When the Ia-3 Y2O3(110)/F-43m AlP(110) interface is calculated with r²SCAN+rVV10 with HSE06 band edges, the valence band offset of Y2O3 with respect to AlP is -2.69 eV and the conduction band offset of Y2O3 with respect to AlP is 0.72 eV.
When InO (Pnnm) is calculated with r2SCAN, the elastic shear modulus is 18 GPa and the Young modulus is 40 GPa.
We ran r²SCAN+rVV10 on K2Na3SiP3 (Pnma, orthorhombic) and found that its DOS effective mass md* of the conduction band is 1.1 m0, its conduction-band effective DOS at 300 K is 3e+19 cm⁻³, its ΔE to next CB is 0.00 eV, its effective mass (holes) is 5.1 m0, its hole density-of-states effective mass is 9.6 m0 and its effective density of states in the valence band at 300 K is 7.5e+20 cm⁻³.
When Ti5Ir4Al (P4/mmm, tetragonal) is calculated with HSE06, the average volume per atom is 15 Å^3/atom.
We ran r2SCAN on BaMo3Se3 (P63/m) and found that its ε2 at 3 eV excluding the intraband (Drude) term is 14 and its ε2 at 5 eV excluding the intraband (Drude) term is 12.
We ran HSE06 on KInO2 (R-3m, rhombohedral) and found that its theoretical energy gap is 3.7 eV.
When TlMnCrO6 (C2, monoclinic) is calculated with r²SCAN+U shifted to the HSE06 gap, the refractive index at 589 nm for light polarized at 18° to a is 2.61, the index of refraction for b-polarized light (589 nm) is 2.73 and the refractive index at 589 nm at 19° to the c axis is 3.38.
When CaHfCu2 (P4/mmm) is calculated with r2SCAN, the intensity reflection coefficient at 450 nm is 35 %, the intensity reflection coefficient at 550 nm is 53 %, the intensity reflection coefficient at 633 nm is 48 % and the intensity reflection coefficient at 650 nm is 48 %.